{"compound": "TiRu₇O₁₆", "space_group": "Immm, orthorhombic", "method": "DFT (r2SCAN)", "shear modulus [GPa]": 106, "Young's modulus E [GPa]": 279, "Poisson ratio": 0.32, "density [g/cm³]": 6.65, "bulk modulus [GPa]": 259, "AU": 2.2}
{"compound": "BaTiN₂", "space_group": "P2₁/c, monoclinic", "method": "r²SCAN+rVV10", "shear modulus [GPa]": 27, "Young's modulus E [GPa]": 72}
{"compound": "TiPt₂Zn", "space_group": "Pmmn, orthorhombic", "method": "DFT (r2SCAN)", "shear modulus [GPa]": 73.4, "Young's modulus E [GPa]": 197, "Poisson ratio": 0.34, "density [g/cm³]": 14.2, "bulk modulus [GPa]": 209, "AU": 0.82}
{"compound": "Sc₃MgZn₄", "space_group": "I4/mmm, tetragonal", "method": "DFT (r2SCAN)", "shear modulus [GPa]": 50.3, "Young's modulus E [GPa]": 124, "Poisson ratio": 0.23, "density [g/cm³]": 4.86, "bulk modulus [GPa]": 77.0, "AU": 1.1}